According to r2SCAN, phoenicochroite (basic lead chromate) has a unit cell volume of 520.6 Å³ and a number of atoms in the cell of 32.

According to MACE-MPA-0 (machine-learned potential), spinel copper thiochromite has a unit cell volume (56 atoms) of 969.8 Å³.

According to PET-OMat-S (machine-learned potential), GeSiO4 in P-421m has a volume of the conventional unit cell of 106.4 Å³, a number of atoms in the cell of 12 and a volume per atom of 8.867 Å³.

At the r2SCAN level, RhCaGe in P4/nmm, tetragonal shows a unit-cell volume of 121.1 Å³ and a number of atoms in the cell of 6.

According to mBEEF, cubic SrTiO3 in Pm-3m has a cell volume V (5 atoms) of 60.15 Å³.

According to r2SCAN, IrAl2O6 in P42/mnm, tetragonal has a unit cell volume (18 atoms) of 170.5 Å³.

According to r2SCAN, Hf5CN4 in I4/mmm, tetragonal has a cell volume (20 atoms) of 235.4 Å³.

At the r2SCAN level, SnCo in R-3m, rhombohedral shows a unit cell volume (hexagonal axes) of 1456 Å³, a number of atoms in the cell of 72 and a volume per atom of 20.22 Å³.

According to r2SCAN+rVV10, KNa2TaTe4 in I-42m has a unit cell volume (Z = 2) of 536.8 Å³ and a volume per atom of 33.55 Å³.

At the OFR2 level, Sn4AgRu2 in R-3m, rhombohedral shows a volume of the conventional unit cell (hexagonal axes, Z = 3) of 438.1 Å³ and a volume per atom of 20.86 Å³.

At the PBEsol level, ordered SnTe0.5Se0.5 in P4/mmm, tetragonal shows a volume of the conventional unit cell (4 atoms) of 114.6 Å³.

At the TM level, AlTe (aluminum monotelluride) in Fm-3m, cubic shows a unit cell volume (Z = 4) of 190.5 Å³ and a volume per atom of 23.81 Å³.

At the r2SCAN+U level, MoTaSr2O6 in I4/m, tetragonal shows a cell volume V (Z = 2) of 262.8 Å³ and a volume per atom of 13.14 Å³.

According to r2SCAN, IrTlRb2O4 in I-4m2, tetragonal has a unit cell volume of 309.8 Å³ and a number of atoms in the cell of 16.

According to r2SCAN, BiBaK in P63/mmc, hexagonal has a cell volume V (6 atoms) of 245.8 Å³.

At the HSE06 level, TlLaO3 in P63/mmc, hexagonal shows a volume of the conventional unit cell (10 atoms) of 163.7 Å³.

At the PBEsol level, IrBiO4 in C2/c shows a unit cell volume (24 atoms) of 291.2 Å³.

According to HSE06, BiPb3LiO5 in Cm, monoclinic has a unit-cell volume of 433.6 Å³ and a number of atoms in the cell of 20.

At the r2SCAN+rVV10 level, Si2TeS2 in Cc, monoclinic shows a volume of the unit cell (Z = 4) of 604.2 Å³ and a volume per atom of 30.21 Å³.

According to r2SCAN, AuPt2Ge4 in R-3m, rhombohedral has a cell volume (hexagonal axes, Z = 3) of 386.6 Å³.

At the HSE06 level, BiKFr2H2F4 in I4/mmm, tetragonal shows a unit cell volume of 460.7 Å³ and a number of atoms in the cell of 20.

At the r2SCAN+SOC level, Ca4TeSI2 in P2/m, monoclinic shows a volume of the unit cell (8 atoms) of 241.2 Å³.

At the r2SCAN level, Li2BeSiO4 in Pc shows a unit cell volume of 140.5 Å³ and a number of atoms in the cell of 16.

At the r2SCAN level, ReV7Ca12O32 in P1, triclinic shows a unit-cell volume (52 atoms) of 665.1 Å³.

At the PBEsol level, SiGe2P4 in P21/m, monoclinic shows a conventional cell volume (14 atoms) of 313.8 Å³ and a volume per atom of 22.41 Å³.

At the r2SCAN level, TiPmSbO6 in P312, trigonal shows a unit cell volume of 117.9 Å³ and a number of formula units Z of 1.

At the PET-MAD-S 1.6 (machine-learned potential) level, In4O4SSe in Pmmm, orthorhombic shows a unit cell volume of 173.4 Å³ and a number of atoms in the cell of 10.

At the r2SCAN level, GaAgNaF6 in P42nm, tetragonal shows a unit cell volume (18 atoms) of 233.3 Å³ and a volume per atom of 12.96 Å³.

At the PBEsol level, Ga2Pd2Ca3 in Pbcm, orthorhombic shows a unit cell volume of 616.6 Å³ and a number of atoms in the cell of 28.

At the PBE level, Ca2BaBr6 in P-31m, trigonal shows a conventional cell volume (Z = 1) of 340.7 Å³ and a volume per atom of 37.85 Å³.

At the optB88-vdW level, IrSe2 (iridium diselenide) in P42/mnm, tetragonal shows a unit cell volume of 128.8 Å³ and a number of formula units Z of 2.

According to PBEsol, rock-salt plutonium monoantimonide has a volume of the conventional unit cell (Z = 4) of 230.9 Å³.